Sr₆Ni₅O₁₅ (R32, #155), at 300 K by r2SCAN+U => frequency below which heat is carried (50%) 55 cm-1, frequency below which heat is carried (90%) 216 cm-1
Zr₅Pd₄CuSn₅ (Imm2, #44) by r2SCAN => formation energy -0.8 eV per atom
CaMg₃Ga (P2₁/m, #11) by r2SCAN => nearest neighbours (Mg–Ga) 2.76 Å, nearest neighbours (Ca–Ga) 3.14 Å
orthorhombic Cs₂MoO₄ by r2SCAN shifted to the HSE06 gap => onset of direct absorption at 1 per μm 6.19 eV, calculated onset above band gap 0.00 eV, onset of direct absorption at 10 per μm 6.23 eV, direct absorption at 589 nm 0.00 per μm, efficiency of an ideal solar cell 0.5 μm thick by direct absorption 0.0 %
amorphous silicon magnesium titanium oxynitride (Si₀.₆₁Mg₀.₂₉Ti₀.₁O₁.₀₂₂N₀.₄₅₉) by a learned potential => density 2.780 g/cm³, number density 80.274 atoms/nm³, mean coordination of the cations 4.300
film of Rh₂Si on c-BN(001) by r2SCAN with HSE06 band edges (remark: this method failed its lab check) => electron barrier 3.25 eV, hole barrier 2.53 eV
SbPF₆ (Pm, #6) by r2SCAN+rVV10 => electrons per atom (filled shells, F 2p) 5.6, band centre from the valence band top (filled shells, F 2p) -4.16 eV
BaMgSi (100) (P4/nmm, #129), BaMgSi-terminated, with BaMgSi beneath by r2SCAN => surface energy 0.8 J/m²
LuBiO₄ (P2/c, #13) by r2SCAN => bulk modulus 148 GPa
BiCuIO₆ (C2/c, #15) by r2SCAN => net magnetic moment 0.0 μB per atom
Ti₂C (P-3m1, #164) by r2SCAN => absorption of a small sphere in water (400 to 700 nm) 13 μm²/μm³, absorption of a small sphere in water (700 to 1350 nm) 7.4 μm²/μm³
La₂IrAl₃ (R-3m, #166) by r2SCAN => volume 21 Å³ per atom
film of Be on H-terminated diamond(111) by r2SCAN => interface energy 0.60 J/m²
Fe₁₃Si₂ (P-1, #2) by r2SCAN => elastic constant (C45) 15.4 GPa, elastic constant (C46) 22.9 GPa, elastic constant (C56) 5.1 GPa
Mg3Pt2Au (P4/mmm) by r2SCAN => resistivity at 300 K (a) 5.7 μΩ cm, resistivity at 300 K (c) 4.3 μΩ cm
CaRh₃GaGe (P-6m2, #187) by r2SCAN => permittivity at 633 nm (ε1) -5.3, permittivity at 633 nm (ε2) 16
C₈H₁₂Cl₂CuN₆ (P2₁/c, #14) by r2SCAN+rVV10 => electrons per atom (filled shells, H 1s) 0.7, band centre from the valence band top (filled shells, H 1s) -5.90 eV, electrons per atom (filled shells, Cl 3p) 5.6, band centre from the valence band top (filled shells, Cl 3p) -1.56 eV
SrSbF₅ (Pbcm, #57), electrons by HSE06+SOC => highest power factor over relaxation time (with a coefficient of at least 100 microvolt per K, 300 K) 8.8 ×10¹⁰ W/(m K² s)
TbAs(100) on top of InGaO₃(11-20) by r2SCAN+rVV10 (remark: this method failed a lab check: work of separation) => work of separation 2.34 J/m²
C₂₄H₂₇N₃O₈SZn (P1, #1) by r2SCAN+rVV10 => elastic constant (C44) 19.0 GPa, elastic constant (C55) 7.6 GPa, elastic constant (C66) 9.0 GPa, elastic constant (C14) 0.7 GPa, elastic constant (C15) 0.7 GPa, elastic constant (C16) 2.4 GPa
Ag3Au3Ge4Si6P12 (R3m) by r2SCAN => bulk modulus 86 GPa
Cr8P5 (Amm2) by r2SCAN (remark: metallic, and in good metals electrons carry most of the heat) => bulk over shear modulus 1.27, longitudinal sound speed 5.76 km/s, transverse sound speed 3.57 km/s, mean sound speed 3.93 km/s, Debye temperature 490 K, minimum lattice thermal conductivity 1.3 W/(m K)
amorphous Ni₀.₆₁Au₀.₂₂P₀.₁₇ by r2SCAN (remark: a learned potential made the glass; the alloy has partly unmixed) => Kubo-Greenwood resistivity at 300 K 111 μΩ cm
K₂ReF₇ (C2/c, #15) by r2SCAN => sizes of spin moments (with spin-orbit coupling, Re) 0.96 μB
Pd₇PtAu₄ (P-1, #2) by r2SCAN => mean Bader charge (Pd) 0.07 e, mean Bader charge (Pt) -0.18 e, mean Bader charge (Au) -0.08 e
K2Ni2CrSe4 (C2/m) by r2SCAN => electrons per atom (filled shells, K 3p) 6.0, band centre from the Fermi level (filled shells, K 3p) -14.65 eV, electrons per atom (filled shells, Ni 3d) 8.7, band centre from the Fermi level (filled shells, Ni 3d) -2.27 eV, electrons per atom (filled shells, Cr 3d) 4.7, band centre from the Fermi level (filled shells, Cr 3d) -2.39 eV
Nb₃Co₆Si₂ (Im-3m, #229) by r2SCAN => states at the Fermi level per eV per atom of its element (Nb 4d) 0.75, states at the Fermi level per eV per atom of its element (Co 3d) 0.89, states at the Fermi level per eV per atom of its element (Si 3p) 0.18
LaNiPdGa (R3m, #160) by r2SCAN => states at the Fermi level 0.63 per eV per atom
BaBi₂SnS₆ (R3, #146) by r2SCAN+rVV10 => mean Bader basin volume (Ba) 27.9 Å³, mean Bader basin volume (Bi) 22.8 Å³, mean Bader basin volume (Sn) 15.3 Å³, mean Bader basin volume (S) 30.6 Å³
Sb2OS2 (C2/m) by r2SCAN+rVV10 shifted to the HSE06 gap => calculated onset above band gap 0.06 eV, onset of direct absorption at 10 per μm 2.88 eV, direct absorption at 589 nm 0.87 per μm, efficiency of an ideal solar cell 0.5 μm thick by direct absorption 19.9 %
NbP4O12 (C2/c) by r2SCAN => rms displacement along one axis at 0 K (Nb) 0.034 Å, rms displacement along one axis at 0 K (P) 0.042 Å, rms displacement along one axis at 0 K (O) 0.062 Å
Cd2SeS (P3m1) by r2SCAN+SOC => undoped Seebeck coefficient with scattering by density of states (600 K) -973 μV/K, undoped Seebeck coefficient with scattering by density of states (900 K) -650 μV/K